First-principles data

DFT-r2SCAN run on Co2GeAs (P21/c) finished: absorption of a small sphere in water (400 to 700 nm) = 12 μm²/μm³, absorption of a small sphere in water (700 to 1350 nm) = 3.3 μm²/μm³
r2SCAN+rVV10 run on glassy HfSrAlZrOx (Hf:Sr:Al:Zr = 58:29:7:6) (remark: a learned potential made the glass) finished: electronic dielectric constant = 3.81, static dielectric constant = 16.2
DFT-PBEsol run on Ta2AgO6 (P-1) finished: density = 7.916 g/cm³, mean distance to the nearest neighbour = 1.904 Å, lattice constant a = 3.856 Å, lattice constant b = 5.287 Å, lattice constant c = 6.670 Å, mean distance from the Ta site to its 5 nearest neighbours = 1.971 Å
r2SCAN+rVV10 run on RbGa3S5 (P21/c) finished: electrons per atom (filled shells, Rb 4p) = 6.0, band centre from the valence band top (filled shells, Rb 4p) = -9.91 eV, electrons per atom (filled shells, Ga 4s) = 0.9, band centre from the valence band top (filled shells, Ga 4s) = -7.13 eV, electrons per atom (filled shells, Ga 4p) = 1.7, electrons per atom (filled shells, S 3p) = 4.7
DFT-r2SCAN run on NaTi5Se8 (C2/m) finished: field gradient Vzz (Na) = -0.37 ×10²¹ V/m², field gradient's asymmetry (Na) = 0.62, quadrupole coupling size (Na) = 0.937 MHz, highest NQR line (Na) = 0.498 MHz
DFT-r2SCAN run on Ca2Mg2GeSi (P-6m2) finished: width of hyperbolic range = 0.00 eV, mean interband ε2 from 800 to 2500 nm = 2.6
r2SCAN+rVV10 run on Ag2CuPdBr6 (P1) finished: electron effective mass = 9.00 electron masses
HSE06+SOC run on Ba3Ga4O9 (P-1), electrons finished: Seebeck coefficient at 900 K (doping 1e+18 per cm³) = -515 μV/K, Seebeck coefficient at 900 K (doping 1e+19 per cm³) = -319 μV/K, Seebeck coefficient at 900 K (doping 1e+20 per cm³) = -141 μV/K
r2SCAN+rVV10 run on K2RuBr4Cl2 (C2/m) finished: hole mass (along b) = 1.6 m_e, hole mass (along c) = 1.8 m_e
DFT-r2SCAN run on Li4Co3Sn3Sb2O16 (Cm), 119Sn Mössbauer spectrum finished: mean isomer shift against CaSnO3 or SnO2 = 0.29 mm/s
DFT-r2SCAN run on TlPm(SeO3)2 (C2/c) finished: nearest neighbours (Se–O) = 1.69 Å, nearest neighbours (Pm–O) = 2.41 Å, nearest neighbours (Tl–O) = 2.78 Å
DFT-r2SCAN run on Zr6AlTe2 (P-62m) finished: states at the Fermi level per eV per atom of its element (Zr 4d) = 0.99, states at the Fermi level per eV per atom of its element (Al 3p) = 0.13, states at the Fermi level per eV per atom of its element (Te 5s) = 0.012, states at the Fermi level per eV per atom of its element (Te 5p) = 0.072
DFT-r2SCAN run on AgSF (P-1) finished: elastic constant (C44) = 17.7 GPa, elastic constant (C55) = 26.1 GPa, elastic constant (C66) = 9.0 GPa, elastic constant (C14) = -0.2 GPa, elastic constant (C15) = 0.7 GPa, elastic constant (C16) = 6.7 GPa
DFT-PBEsol run on LiAlW2O8 (P-3m1) (remark: doubtful) finished: hole mass (harmonic mean over directions) = 2.146 m_e
PET-OMat-S (machine-learned potential) run on InGaAl2N4 (P-42m), +0.8% biaxial strain in the (110) plane finished: energy relative to the unstrained cell = 1.719 meV/atom, mean in-plane stress, positive in tension = 2.810 GPa
r2SCAN+U run on BaCo(CO3)F2 (P63) finished: mean spins with what they induce (Co) = 3 μB
DFT-r2SCAN run on CsAsO3 (P21/c) finished: magnetic moment = 0.00 μB per atom
DFT-r2SCAN run on Li4Ga3Si3O12Cl (P-43n) (remark: signs depend on the cell's orientation) finished: second-harmonic coefficient (d14) = 0.64 pm/V
DFT-r2SCAN run on Mg8PtBi2 (C2/m) finished: field gradient Vzz (Bi) = 11.7 ×10²¹ V/m², field gradient's asymmetry (Bi) = 0.38, quadrupole coupling size (Bi) = 120 MHz, highest NQR line (Bi) = 19.7 MHz
DFT-r2SCAN run on GdNiP (P63/mmc) finished: mean Bader charge (Gd) = 1.63 e, mean Bader charge (Ni) = -0.43 e, mean Bader charge (P) = -1.21 e
DFT-r2SCAN run on MgAs2 (I4122) finished: highest polar longitudinal frequency = 317 cm-1
HISS+SOC run on Cs2SrSn2S4(110) surface (C2/m), slab thickness = 7.9 Å finished: calculated band gap = 2.32 eV
DFT-r2SCAN run on LaPd6Sb4 (P-6m2) finished: interband ε2 (0.5 eV) = 91, interband ε2 (0.75 eV) = 66, interband ε2 (1 eV) = 32, interband ε2 (1.25 eV) = 24, interband ε2 (1.5 eV) = 16, interband ε2 (2 eV) = 13
DFT-r2SCAN run on EuTl3 (Pm-3m) finished: largest spin moment within a sphere = 6.92 μB